First-principles data

With r2SCAN+rVV10, we obtain for YRh (Cmcm) a spin polarisation of the current, negative for the minority spin of 0.00 %, a root-mean-square Fermi velocity of 4.71 10⁵ m/s, a lowest plasma frequency of any direction of 1.71 eV, a resistivity times mean free path of 52.6 10⁻¹⁶ Ω m², a resistivity times mean free path, along the best axis of 35.9 10⁻¹⁶ Ω m² and a resistivity times mean free path, along the worst axis of 83.9 10⁻¹⁶ Ω m². With r2SCAN+rVV10, we obtain for amorphous Ge16As9P7Se68 (remark: a learned potential made the glass) a harmonic heat capacity (100 K) of 0.222 J/(g K), a harmonic heat capacity (150 K) of 0.269 J/(g K), a harmonic heat capacity (200 K) of 0.293 J/(g K), a harmonic heat capacity (250 K) of 0.307 J/(g K), a harmonic heat capacity (300 K) of 0.315 J/(g K) and a harmonic heat capacity (400 K) of 0.324 J/(g K). With r2SCAN with hybrid band edges, we obtain for an amorphous La0.7Al0.3O1.5/germanium gate stack (remark: a learned potential made the glass; this method failed its lab check) an electron barrier of 2.825 eV and a hole barrier of 2.063 eV. With HSE06 hybrid DFT, we obtain for F at the O position in tetragonal lead(II) tellurite (site 4a at 0.12 0.48 0.6) a transition level above valence band (+1/-1) of 3.01 eV and a transition level below conduction band (+1/-1) of 0.81 eV. With DFT (PBEsol), we obtain for V3Se (Pm-3n) a density of states within about 0.2 eV of the Fermi level of 0.639 states/eV per atom. Calculations on KLuPo2 (R-3m) with r2SCAN+rVV10 shifted to the HSE06 gap yield a refractive index at 589 nm (across c) of 3.44 and a refractive index at 589 nm (along c) of 2.88. With r2SCAN+rVV10, we obtain for BaPtAuSb2 (P21/m) a mean Bader basin volume (Ba) of 25.6 Å³, a mean Bader basin volume (Pt) of 25.6 Å³, a mean Bader basin volume (Au) of 25.0 Å³ and a mean Bader basin volume (Sb) of 24.2 Å³. With r2SCAN meta-GGA, we obtain for YNi2Sn (Pmma) a unscreened plasma energy of free electrons of 3.90 eV, a least unscreened plasma energy over polarisations of 3.25 eV, a lowest plasmon of 14.05 eV, a plasmonic quality −ε1/ε2 at 633 nm of 0.21, a sunlight absorbed by an opaque piece of 38 % and a daylight through a 10 nm film of 28 %. Calculations on WAl2 (P6422) with r2SCAN meta-GGA (remark: has imaginary modes; without LO-TO splitting) yield a top optical phonon of 380 cm-1. Calculations on Ba2LaRuO6 (C2/m) with SCAN yield a calculated least direct gap of 1.53 eV. With HSE06 hybrid DFT, we obtain for Tl2Sc2TeS6 (C2/m) a calculated least direct gap of 2.24 eV, a calculated band gap with spin-orbit coupling of 1.72 eV and a calculated least direct gap with spin-orbit coupling of 2.08 eV. With r2SCAN+rVV10, we obtain for Na3Tm2ScTe6 (C2/m) (remark: 4f levels left out) an energy above hull of 3 meV/atom, a density of 5.68 g/cm³ and a formation energy with spin-orbit coupling of -1.483 eV/atom. With r2SCAN meta-GGA, we obtain for LiYPd2P2 (P-3m1) a mean Bader basin volume (Li) of 3.1 Å³, a mean Bader basin volume (Y) of 14.8 Å³, a mean Bader basin volume (Pd) of 19.0 Å³ and a mean Bader basin volume (P) of 19.9 Å³. Calculations on NiGeS (P213) (temperature: 600, bands: hse06, carriers: holes, doping: 19) with perturbation theory (r2SCAN) yield an electronic permittivity, as AMSET was given it of 29.2. With r2SCAN meta-GGA, we obtain for Ta6NbRu2 (C2/m) a colour CIELAB (L*) of 82, a colour CIELAB (a*) of -1, a colour CIELAB (b*) of 2 and a colour CIELAB (C*) of 2. With r2SCAN meta-GGA, we obtain for La6IrPd3 (P21/c) a mean Bader basin volume (La) of 27.4 Å³, a mean Bader basin volume (Ir) of 34.1 Å³ and a mean Bader basin volume (Pd) of 35.0 Å³.